Computed values

1. Ba4CrO5 (space group #63): r²SCAN+U+rVV10 cell volume V 772.4 Å³, number of atoms in the cell 40
2. Cu3TaS4 (space group #215): DFT (PBEsol) conventional cell volume (8 atoms) 145.4 Å³, volume per atom 18.17 Å³